formula, symmetry, functional, shifted height of the branch point above the conduction-band bottom [eV]
orthorhombic ZnIn2SnO6 (zinc indium tin oxide), Ibca, derived from HSE06 and from an estimate of the branch point (r2SCAN), 0.43